{"compound": "MgZn2-type Mn2Th", "method": "LDA", "total spin moment [μB per formula unit]": 4.39}
{"compound": "CaAlO4B", "space_group": "Ccc2", "method": "r2SCAN", "total spin moment [μB per formula unit]": 0.00}